| compound | space group | method | remark | result |
|---|---|---|---|---|
| Mo1 Nb1 S4 | P-3m1, trigonal | PBE+D3(BJ) | - | unit-cell volume 215.2 Å³; number of formula units Z 2 |
| C4 Ge2 Si5 Sn1 | Pm, monoclinic | DFT (PBE) | - | volume of the conventional unit cell (12 atoms) 185.0 Å³; volume per atom 15.42 Å³ |
| As2 Eu1 Ni1 V1 | I-4m2, tetragonal | MACE-MPA-0 (machine-learned potential) | doubtful: it relaxed to a cell whose proportions differ from the given one's by over 8% | volume of the unit cell 189.0 Å³; number of formula units Z 2 |
| Ag2 Al1 Se4 Sr1 | I222, orthorhombic | SevenNet-0 (machine-learned potential) | - | volume of the unit cell 414.0 Å³; number of formula units Z 2 |
| Li1 O3 Pt2 | R-3m, rhombohedral | r2SCAN meta-GGA | - | volume of the unit cell (hexagonal axes, Z = 6) 500.0 Å³ |
| epsilon-InSe | P-6m2, hexagonal | DFT-LDA | - | cell volume V (Z = 4) 225.7 Å³; volume per atom 28.22 Å³ |
| Ag1 Pd4 | R-3m, rhombohedral | r2SCAN meta-GGA | - | cell volume (hexagonal axes) 230.7 Å³; number of formula units Z 3 |
| In1 N8 Sc3 Y4 | P2/m, monoclinic | PET-OMat-S (machine-learned potential) | - | unit cell volume 213.1 Å³; number of formula units Z 1; volume per atom 13.32 Å³ |
| Mg3Zn2O5 | Immm | SevenNet-0+D3(BJ) (machine-learned potential) | - | unit cell volume 191.5 Å³; number of formula units Z 2; volume per atom 9.575 Å³ |
| Mg1 Pb1 Se2 | R-3m, rhombohedral | DFT (PBE) | - | unit-cell volume (hexagonal axes) 304.1 Å³; number of atoms in the cell 12; volume per atom 25.34 Å³ |
| O4 V1 Yb2 | P21/c, monoclinic | r2SCAN+U | - | cell volume 329.3 Å³; number of formula units Z 4 |
| As3 Cd3 Hg1 Rb1 | Pmm2, orthorhombic | MACE-MPA-0 (machine-learned potential) | - | volume of the conventional unit cell 226.1 Å³; number of atoms in the cell 8 |
| RbSrCl3 | P4/mbm | TPSS | - | unit cell volume 354.4 Å³; number of atoms in the cell 10; volume per atom 35.44 Å³ |
| Ir6 Sc3 Si5 | Pmmn, orthorhombic | r2SCAN meta-GGA | - | unit cell volume (Z = 2) 422.2 Å³; volume per atom 15.08 Å³ |
| Al1 Au2 Sr1 | P63/mmc, hexagonal | r2SCAN+rVV10 | - | unit-cell volume 185.8 Å³; number of formula units Z 2; volume per atom 23.23 Å³ |
| Rb2AuInBr4 | P2/m | MACE-MPA-0 (machine-learned potential) | - | unit-cell volume (8 atoms) 337.2 Å³; volume per atom 42.15 Å³ |
| Cd2 Se1 Te1 | Pmc21, orthorhombic | DFT (PBE) | - | volume of the conventional unit cell 265.0 Å³; number of atoms in the cell 8 |
| Pd2SnSi | Pmn21 | r2SCAN meta-GGA | - | unit cell volume 136.3 Å³; number of atoms in the cell 8; volume per atom 17.04 Å³ |
| K1 Na1 O1 | C2/m, monoclinic | r2SCAN meta-GGA | - | conventional cell volume 641.2 Å³; number of atoms in the cell 36 |
| Li1 S2 Sb1 | Pna21, orthorhombic | r2SCAN meta-GGA | - | unit-cell volume 336.2 Å³; number of formula units Z 4 |
| P2 Zn1 | Pna21, orthorhombic | PET-OMat-S+D3(BJ) (machine-learned potential) | - | volume of the conventional unit cell (12 atoms) 232.7 Å³; volume per atom 19.39 Å³ |
| BaSnF6 | Fm-3m | PET-MAD-S 1.6 (machine-learned potential) | - | unit cell volume 767.2 Å³; number of formula units Z 4 |
| Ge1 V1 W1 | I4mm, tetragonal | optB86b-vdW | - | unit cell volume (Z = 2) 87.38 Å³ |
| Mg5In | Amm2 | r2SCAN+SOC | - | cell volume V 270.9 Å³; number of formula units Z 2 |
| AgZnInTe3 | Cm | HSE06 hybrid DFT | - | unit cell volume 388.2 Å³; number of formula units Z 2 |
| O4 Sc1 Ta1 | I41md, tetragonal | PET-OMAD-S (machine-learned potential) | - | unit-cell volume (Z = 4) 282.8 Å³; volume per atom 11.78 Å³ |
| Eu1 Hg1 O2 | P6322, hexagonal | PBE+U | - | cell volume V (Z = 6) 459.1 Å³ |
| cubic perovskite TlNiF3 | Pm-3m | HSE06 hybrid DFT | - | volume of the unit cell 69.80 Å³; number of formula units Z 1 |
| Te1 Y1 | P63/mmc, hexagonal | DFT (PBE) | - | volume of the unit cell 118.1 Å³; number of formula units Z 2 |
| Ba1 La2 Pt1 | R3m, rhombohedral | HSE06 hybrid DFT | - | conventional cell volume (hexagonal axes) 505.2 Å³; number of atoms in the cell 12 |
| NiCu7 | Fm-3m | DFT (PBEsol) | - | volume of the unit cell (32 atoms) 358.2 Å³ |
| Al1 Ga1 P1 Sb1 | Pmc21, orthorhombic | HSE06 hybrid DFT | - | cell volume 195.8 Å³; number of formula units Z 2 |